Calculated properties

At the HSE06 with spin–orbit coupling level, InAs/In0.125Al0.5625Ga0.3125As0.3125Sb0.6875 on InP(001) shows a CBO (In$_{0.125}$Al$_{0.5625}$Ga$_{0.3125}$As$_{0.3125}$Sb$_{0.6875}$ − InAs) of 1.17 eV, a VBO (InAs − In$_{0.125}$Al$_{0.5625}$Ga$_{0.3125}$As$_{0.3125}$Sb$_{0.6875}$) of -0.269 eV, a calculated bandgap of InAs of 0.319 eV and a calculated bandgap of In$_{0.125}$Al$_{0.5625}$Ga$_{0.3125}$As$_{0.3125}$Sb$_{0.6875}$ of 1.22 eV. At the r²SCAN+U level, SrV$_2$(P$_2$O$_7$)$_2$ (P$\bar{1}$) shows an average net Bader charge per Sr atom of 1.73 e, an average net Bader charge per V atom of 2.07 e, an average net Bader charge per P atom of 3.89 e and an average net Bader charge per O atom of -1.53 e. According to r²SCAN+rVV10, LaRhSb (I4$_1$md) has a modulus of rigidity of 28.2 GPa, a modulus of elasticity of 77.4 GPa, a negative ratio of transverse to axial strain of 0.37, a theoretical density of 8.10 g/cm³, a bulk modulus (K) of 99.2 GPa and a universal anisotropy of 0.09. At the DFT (r2SCAN) level, Nb$_{15}$Co (Cmmm) (+1.6% uniaxial strain along [010]) shows a calculated bandgap energy of 0.0 eV. At the r²SCAN+rVV10 shifted to the HSE06 gap level, C$_{14}$H$_{12}$N$_2$O$_4$ (P$\bar{1}$) shows a direct-transition absorption onset at α = 1 × 10⁴ cm⁻¹ of 4.24 eV, a calculated absorption onset energy minus bandgap of 0.28 eV, a direct-transition absorption onset at α = 10 × 10⁴ cm⁻¹ of 4.31 eV, a coefficient of direct absorption for 589 nm light of 0.00 per μm and a maximum theoretical PV efficiency for a 0.5-micrometer-thick absorber (direct absorption only) of 0.0 %. According to hybrid DFT (HSE06), orthorhombic CaMoO$_3$ has a calculated E$_g$^dir of 1.39 eV, a theoretical density of 5.17 g/cm³ and an energy relative to competing phases of 28 meV atom⁻¹. In experiments on CaMoO3 (Pnma), the density is 5.171 g/cm³ (perovskite type, X-ray cell volume). At the DFT (r2SCAN) level, La$_6$MoO$_{12}$ (R$\bar{3}$) shows a band center of the strongest IR absorption of 311 cm⁻¹, a band strength A of the most intense IR absorption of 6920 km/mol, a total IR intensity of 23177 km/mol and a maximum polar LO phonon wavenumber of 632 cm⁻¹. At the DFT (r2SCAN) level, TiWIr$_6$ (P$\bar{6}$m2) shows an average atomic basin volume of titanium from Bader analysis of 8.3 Å³, an average atomic basin volume of tungsten from Bader analysis of 11.9 Å³ and an average atomic basin volume of iridium from Bader analysis of 15.8 Å³. At the DFT (r2SCAN) level, Sc$_8$CuGa$_2$ (C2/m) shows an elastic modulus c$_{11}$ of 96.2 GPa, an elastic modulus c$_{12}$ of 51.0 GPa, an elastic modulus c$_{13}$ of 44.1 GPa, an elastic modulus c$_{22}$ of 122 GPa, an elastic modulus c$_{23}$ of 52.5 GPa and an elastic modulus c$_{33}$ of 104 GPa. At the r²SCAN with HSE06 band edges level, the point defect Al$_\text{Zr}$ in NaRhZrO$_4$ (Imma) (remark: further charges may be stable) shows a ZPL (e⁻ capture at q = 0) of 2.48 eV, a relaxation energy E$_{rel}$ (electron capture, initial charge 0) of 0.63 eV, a ⟨ħω⟩ (e⁻ capture, initial q = 0) of 63 meV, a lower limit on the Huang–Rhys factor for electron capture by a center of charge 0 of 10.0, a classical barrier for nonradiative electron capture in the 0 charge state of 1.37 eV and a luminescence peak if a centre of charge 0 captures an electron radiatively of 1.85 eV. At the DFT (r2SCAN) level, Hf$_2$Zr$_2$Pd (C2/m) shows an Im ε$_{inter}$ at ħω = 0.5 eV of 106, an Im ε$_{inter}$ at ħω = 0.75 eV of 60, an Im ε$_{inter}$ at ħω = 1 eV of 45, an Im ε$_{inter}$ at ħω = 1.25 eV of 34, an Im ε$_{inter}$ at ħω = 1.5 eV of 30 and an Im ε$_{inter}$ at ħω = 2 eV of 19. At the DFT (r2SCAN) level, LiAl(CN2)2 (Pbcn) shows an average atomic basin volume of lithium from Bader analysis of 3.3 Å³, an average atomic basin volume of aluminum from Bader analysis of 3.5 Å³, an average atomic basin volume of carbon from Bader analysis of 5.7 Å³ and an average atomic basin volume of nitrogen from Bader analysis of 15.2 Å³. According to r²SCAN+rVV10, tetragonal BaTe$_3$(100) on cubic AlP(110) has an ideal work of separation (W$_{sep}$) of 0.50 J/m2, a closest atomic contact across the interface of 2.63 Å and an interface dipole Δ of -0.17 eV. At the r²SCAN+rVV10 with HSE06 band edges level, the point defect O$_\text{i}$ in pyrophyllite dehydroxylate (Al$_2$Si$_4$O$_{11}$) (remark: further charges may be stable) shows a (-/0) level relative to the valence band maximum of 2.34 eV, a (-/0) level's depth below the conduction band minimum of 3.77 eV, a (2-/-) level relative to the valence band maximum of 3.64 eV and a (2-/-) level's depth below the conduction band minimum of 2.48 eV. According to r²SCAN shifted to the HSE06 gap, La$_2$TcO$_6$ (P2$_1$/c) has a calculated absorption onset energy minus bandgap of 0.18 eV, a direct-transition absorption onset at α = 10 × 10⁴ cm⁻¹ of 1.71 eV, a coefficient of direct absorption for 589 nm light of 4.5 per μm and a maximum theoretical PV efficiency for a 0.5-micrometer-thick absorber (direct absorption only) of 18.0 %. At the r²SCANh level, Li$_6$Mg$_6$GaAlP$_8$ (F$\bar{4}$3m) shows a magnetization M of 0.0 Bohr magnetons per atom. At the DFT (r2SCAN) level, the (001) surface of ScAu3 (Pmmn) (ending in 2 Au over ScAu) shows a surface energy σ of 1.1 J/m2. According to DFT (r2SCAN), yttrium metaphosphate (C222$_1$) (at 300 K) has a median group velocity of heat-carrying phonons of 2.2 km s⁻¹. According to DFT (r2SCAN), Y$_3$Co$_2$Al$_5$ (P4/mbm) has an Y 4d PDOS at E$_F$ (states/eV/Y atom) of 0.72, a Co 3d PDOS at E$_F$ (states/eV/Co atom) of 0.87 and an Al 3p PDOS at E$_F$ (states/eV/Al atom) of 0.31. At the DFT (r2SCAN) level, Au3Al (R-3m) shows a D(E) averaged from about 0.2 eV below to about 0.2 eV above E$_F$ of 0.252 states/eV per atom, a polarization-averaged intraband plasma energy of 5.788 eV, an in-plane Drude plasma frequency of 5.977 eV, a c-axis Drude plasma frequency of 5.391 eV, a ρ$_{0λ}$ averaged over transport directions of 14.96 10⁻¹⁶ Ω m² and an ab-plane ρ × λ of 13.36 10⁻¹⁶ Ω m². According to r²SCAN+D4, C16H6S6 (C2/c) has a harmonic mean of the directional hole effective masses of 1.323 mₑ. According to r²SCAN+rVV10, tetragonal YSi$_2$(103) on rhombohedral GeSb$_2$Te$_4$(0001) has a closest atomic contact across the interface of 3.03 Å and an interface dipole Δ of -0.06 eV. According to DFT (r2SCAN), the β′-TiNi$_2$Al(110) surface (8.2 Å film) has a mean distance to the closest neighbouring atom of 2.454 Å, a height difference between the highest and lowest nuclei in the film of 6.307 Å and a shortest interatomic contact of 2.395 Å. According to PBEsol+D3, the neutral point defect Se$_\text{i}$ in SbSe (C2/m) (36-atom cell, Sb-rich) (remark: doubtful: it includes the strain energy of another functional's geometry) has a formation energy of 0.2 eV.